Rb3BP2 (space group C2/c) was studied in r2SCAN+rVV10, where its energy above hull equals 0.0 meV/atom, its cohesive energy equals 3.19 eV/atom and its density equals 2.87 g/cm³. Ca₃DySb₃ (space group No. 9) was studied in r2SCAN+rVV10 shifted to the HSE06 gap, where its refractive index at long wavelengths equals 3.47, its electronic permittivity equals 12.1, its refractive index at 589 nm equals 3.88, its birefringence at long wavelengths equals 0.076, its birefringence at 589 nm equals 0.137 and its onset of direct absorption at 1 per μm equals 1.27 eV. Within r2SCAN shifted to the HSE06 gap, BaCuScSe₃ (space group No. 63) is found to have a refractive index at 589 nm (along a) of 3.02, a refractive index at 589 nm (along b) of 2.90 and a refractive index at 589 nm (along c) of 3.11. Within r2SCAN with HSE06 band edges, magnesium substituting for lanthanum in La₂W₂O₉ (space group No. 2) (most favourable growth environment for this defect, position 2i, (x, y, z) = (0.34, 0.85, 0.74)) (remark: further charges may be stable) is found to have a formation energy with Fermi level in mid gap of 1.92 eV. BaSrMnTe₃ (space group No. 63) was studied in r2SCAN+rVV10 (remark: has imaginary modes), where its most imaginary phonon frequency equals -21 cm-1, its highest phonon frequency equals 204 cm-1 and its highest longitudinal phonon frequency at gamma equals 204 cm-1. Within DFT-r2SCAN, MgCdSTe (space group No. 25) ((001) plane strained biaxially by -3%) is found to have a volume of 28 Å³/atom. Within r2SCAN+rVV10, MgInBi (space group No. 62) is found to have a resistivity times mean free path along worst axis of 44.5 ×10⁻¹⁶ Ω m². the (010) SrSe₂O₅ surface (space group No. 2) (outermost layer O, subsurface O and O) was studied in DFT-r2SCAN, where its surface energy equals 0.3 J/m2. Within r2SCAN+rVV10, TiC(100) on a SiC₂N₄(100) substrate (remark: this method failed a lab check: work of separation) is found to have a work of separation of 1.18 J/m². Within r2SCAN+rVV10 with HSE06 band edges, a NiPS₃(001)/Nb₂O₅(100) junction is found to have a valence offset (film less substrate) of 1.94 eV and a conduction offset (film less substrate) of 0.82 eV. Migration of the F_O–V_O pair in Ga₂O₃ (space group No. 12) (β-phase, charge state +1) was studied in DFT-HSE06, where its migration barrier (along [0 1 0]) equals 3.52 eV and its top of the highest hop in which the guest moves equals 3.41 eV. Within DFT-r2SCAN, the (001) LaPt₃Ga₄ surface (space group No. 123) (outermost layer Pt, subsurface 2 Ga) is found to have a work function of 4.7 eV. Y₃Fe₄CmO₁₂ (space group No. 6) was studied in DFT-HSE06, where its sizes of the largest moments within atomic spheres (Cm) equals 6.38 μB and its sizes of the largest moments within atomic spheres (Fe) equals 3.98 μB. RbAuI₂Br₆ (space group No. 2) was studied in r2SCAN+rVV10, where its field gradient Vzz (Rb) equals 3.04 ×10²¹ V/m², its field gradient's asymmetry (Rb) equals 0.92, its quadrupole coupling size (Rb) equals 9.80 MHz, its highest NQR line (Rb) equals 5.55 MHz, its field gradient Vzz (I) equals 167 ×10²¹ V/m² and its field gradient's asymmetry (I) equals 0.04. In₄Ga₂N₅As (space group No. 156) was studied in PET-OMat-S (machine-learned potential), where its formation energy equals 0.0 eV/atom. Within DFT-r2SCAN, Mg₃Ru (space group No. 59) is found to have a plasma frequency of 2.85 eV, a rms Fermi velocity of 3.88 ×10⁵ m/s, a resistivity times mean free path of 25.7 ×10⁻¹⁶ Ω m², a lowest plasma frequency of 2.56 eV, a highest plasma frequency of 3.06 eV and a resistivity times mean free path along best axis of 22.6 ×10⁻¹⁶ Ω m². Within PET-OMAD-S (machine-learned potential), Zr₄TaC₄ (space group No. 87) is found to have an elastic constant C44 of 89.55 GPa, a Poisson's ratio (Hill average) of 0.230, a longitudinal speed of sound in a polycrystal of 6.536 km/s, a transverse speed of sound in a polycrystal of 3.871 km/s and an elastic Debye temperature of 533.8 K. Within DFT-r2SCAN, ZrPt₇Si₂ (space group No. 139) is found to have a volume of 16 Å³/atom. Al4Te3S (space group P63mc) was studied in r2SCAN+rVV10, where its formation energy equals -0.5 eV/atom. Within PBEsol+DMFT at 300 K with a fixed double counting, paramagnetic, Cr₄InGeC₂ (space group No. 194) (double counting: fixed, bands: pbesol, kelvin: 300) is found to have a paramagnet's gap by DMFT of 0.0 eV, a mass enhancement by DMFT of 2.03, an electronic heat capacity coefficient γ by DMFT, per formula unit of 45.4 mJ/(mol K²), a paramagnet's largest lasting local moment along one axis by DMFT of 0.62 μB and a largest instantaneous local moment along one axis by DMFT of 2.19 μB. jeppeite (K₂Ti₆O₁₃) (temperature: 300 K) was studied in DFT-r2SCAN, where its frequency below which heat is carried in 100 nm grains (50%) equals 99 cm-1 and its frequency below which heat is carried in 100 nm grains (90%) equals 335 cm-1. Ca₄In₃Ge₄ (space group No. 12) was studied in DFT-r2SCAN, where its shear modulus equals 28.0 GPa, its Young's modulus equals 70.5 GPa, its Poisson ratio equals 0.26, its density equals 4.92 g/cm³, its hydrostatic bulk modulus equals 49.2 GPa and its universal anisotropy index equals 0.21. Rh₂O₂F₃ (space group No. 15) was studied in DFT-r2SCAN, where its nearest neighbours (Rh–O) equals 1.94 Å and its nearest neighbours (Rh–F) equals 2.00 Å. Within mBEEF, yttrium substituting for lanthanum in orthorhombic perovskite LaGaO₃ (substitution level 1/8) (remark: doubtful: it includes the strain energy of another functional's geometry) is found to have a substitution energy of 0.0 eV. Within r2SCAN+rVV10, C14H11Cl2N (space group P21) is found to have a nearest neighbours (C–H) of 1.08 Å, a nearest neighbours (C–N) of 1.28 Å, a nearest neighbours (C–C) of 1.38 Å and a nearest neighbours (C–Cl) of 1.73 Å. Cs₂CN₂ (space group No. 12) was studied in SCAN+rVV10, where its hole mass (harmonic mean over directions) equals 1.835 m_e. Within DFT-PBEsol, Mn₂FeGa₇N₁₀ (space group No. 115) is found to have a largest atomic moment of 1.51 μB, a magnetisation of 0.00 T, a size of the spin polarisation at Fermi level of 0.00 % and a lead of parallel spins over the best other order of -22 meV per magnetic atom. BaMg₂ZnIn (space group No. 107) was studied in DFT-r2SCAN, where its interband ε2 (3 eV) equals 8.5 and its interband ε2 (5 eV) equals 3.4. P21/m TaSe3(10-1) on Fm-3m SrF2(111) was studied in r2SCAN+rVV10 (remark: this method failed a lab check: work of separation), where its work of separation equals 0.22 J/m². Within DFT-r2SCAN, La2O2Se (space group P63/mmc) is found to have a rms displacement at 298 K (La, c) of 0.069 Å, a rms displacement at 298 K (La, perpendicular to c) of 0.072 Å, a rms displacement at 298 K (O, c) of 0.083 Å, a rms displacement at 298 K (O, perpendicular to c) of 0.089 Å, a rms displacement at 298 K (Se, c) of 0.078 Å and a rms displacement at 298 K (Se, perpendicular to c) of 0.086 Å. Ac₃Re₂O₁₀ (space group No. 12) was studied in r2SCAN shifted to the HSE06 gap, where its theoretical onset above band gap equals 0.15 eV, its onset of direct absorption at 10 per μm equals 1.41 eV and its efficiency of an ideal solar cell 0.5 μm thick by direct absorption equals 25.6 %. Within r2SCAN with HSE06 band edges, titanium substituting for tantalum in AlTaO₄ (space group No. 12) is found to have a zero phonon line (electron capture at charge 0) of 4.44 eV, a relaxation energy (electron capture at charge 0) of 1.32 eV, a mean phonon energy (electron capture at charge 0) of 69 meV, a lower bound on the Huang Rhys factor (electron capture at charge 0) of 19.2, a classical barrier to nonradiative capture (electron capture at charge 0) of 1.84 eV and an emission peak if radiative (electron capture at charge 0) of 3.12 eV.